First-principles data

Boltzmann equation in r2SCAN+U predicts that Gd2O15W4 (space group P21/c, #14) has a relative contribution of phonon coherences to the lattice thermal conductivity at room temperature (BTE, r2SCAN+U) of 36.61 % and a mean relative phonon linewidth at room temperature (BTE, r2SCAN+U) of 4.48 %.
r2SCAN+rVV10 gives cubic HoTl(111)/orthorhombic Ag2GeO3(010) a minimum distance across the interface d_min of 2.05 Å and a dipole potential step across the interface of -1.82 eV.
r²SCAN predicts that Li2S3Te (space group P21/c, #14) has a ratio of bulk modulus to shear modulus of 1.36, a longitudinal speed of sound of 4.02 km/s, a transverse sound velocity of 2.45 km/s, a Debye sound velocity vD of 2.71 km/s, a θ_Debye of 294 K and a minimum lattice thermal conductivity κ_min of 0.66 W m-1 K-1.
r²SCAN gives beryllium diphosphide (space group P21/c, #14) an effective electron mass at 5° to the c direction of 0.25 m0, an effective mass of conduction electrons along a direction inclined 5° to the reciprocal lattice vector a* of 0.73 m0 and a me*[010] of 2.0 m0.
r²SCAN gives LaOBr (space group P4/nmm) an elastic stiffness C11 of 129 GPa, an elastic stiffness C12 of 45.9 GPa, an elastic stiffness C13 of 34.8 GPa, an elastic stiffness C33 of 27.5 GPa, an elastic stiffness C44 of 32.0 GPa and an elastic stiffness C66 of 55.0 GPa.
r2SCAN and HSE06 gives double perovskite IrLa2NaO6 a static εr of 18.8.
r²SCAN gives PtRhSb2 (space group P-3m1, #164) a SC gap of 0.41 meV, a relative width of the superconducting gap distribution of 55 %, a London penetration depth λL of 41 nm, a coherence length of 250 nm, a phonon-enhanced Sommerfeld coefficient of 7.0 mJ/(K² mol of formula units) and a spin-summed Fermi-level DOS of 0.44 per eV per atom.
r2SCAN+rVV10 predicts that a (010)-oriented surface of CsS4SiTm (space group P212121, #19) (a half layer of S termination above S, from the bulk band edges) (remark: 4f levels left out) has a surface EA of 2.89 eV.
r2SCAN+rVV10 gives BiCl6Cs2Rb (space group P21/c, #14) a Vzz at the Cs nucleus of -3.01 ×10²¹ V/m², a η of the EFG at Cs of 0.42, a Cs quadrupolar coupling magnitude of 0.250 MHz, a highest-frequency Cs NQR line of 0.053 MHz, a Vzz at the Rb nucleus of 1.43 ×10²¹ V/m² and a η of the EFG at Rb of 0.47.
r²SCAN gives a (001)-oriented surface of CaTe4Tm2 (space group P2/m, #10) a surface formation energy of 0.43 J m⁻².
r²SCAN predicts that HfIr6Sc5 (space group Immm, #71) (remark: elastically unstable) has an elastic stiffness C44 of 85.2 GPa, an elastic stiffness C55 of -52.4 GPa and an elastic stiffness C66 of 84.7 GPa.
r²SCAN predicts that the 121Sb Mössbauer spectrum of CeZnSbN (space group P4/nmm) has a Sb isomer shift δ (vs. InSb) of 0.24 mm/s, a Sb quadrupole interaction eQV_zz of -1.76 mm/s, a Vzz at the Sb nucleus of 4.02 ×10²¹ V/m² and a η of the EFG at Sb of 0.00.
r2SCAN with HSE06 band edges gives Cd vacancy in TlCd(NO2)3 (space group R3) (remark: further charges may be stable) a number of unpaired electrons in the -1 charge state of 1 and a number of unpaired electrons in the -2 charge state of 0.00.
r²SCAN predicts that Dy3Ru4Al12 (space group P63/mmc) has a compression modulus of 132 GPa.
GW (G0W0@r2SCAN) gives O16Sn7Ti (space group Immm, #71) a calculated electronic band gap of 3.74 eV.
r2SCAN+rVV10 predicts that C2H12FeN10O6 (space group P-1, #2) has a number of 2p electrons per nitrogen atom in filled states of 3.0, an occupied N 2p band center relative to the Fermi level of -5.43 eV, a number of 1s electrons per hydrogen atom in filled states of 0.4 and an occupied H 1s band center relative to the Fermi level of -8.98 eV.